DFT results

| Crystal | Symmetry | Method | Result |
|---|---|---|---|
| ZrAl12 | R-3, No. 148 | DFT-r2SCAN | unit cell volume (hexagonal axes, 39 atoms) 645.5 Å³; volume per atom 16.55 Å³ |
| rhombohedral K2Sn2O3 | - | r2SCAN+rVV10 | conventional cell volume (hexagonal axes, 21 atoms) 435.5 Å³; volume per atom 20.74 Å³ |
| LaInSe2 | Pmn2_1, No. 31 | DFT-r2SCAN | cell volume V 216.5 Å³; number of atoms in the cell 8; volume per atom 27.07 Å³ |
| In4BiSb3 | I4mm | DFT (LDA) | unit-cell volume (Z = 2) 439.0 Å³ |